| crystal | symmetry | system | theory | softest optical mode frequency at q = 0 (negative if unstable) [cm-1] | basal-plane resistivity due to electron-phonon scattering at 300 K [μΩ-cm] | phonon-limited resistivity along the c axis at 300 K [μΩ-cm] | electron-phonon coupling strength λ | electronic mean free path at T = 300 K [nm] |
|---|---|---|---|---|---|---|---|---|
| trigonal Ta2Nb | No. 164 | on the lattice of NbMo2 | GGA-PBEsol | 107.3 | 13.43 | 13.65 | 0.864 | 4.001 |